Calculated properties

CaSi/InAlAs<sub>2</sub>(110) interface by r²SCAN => energy per unit interface area -0.80 J m-2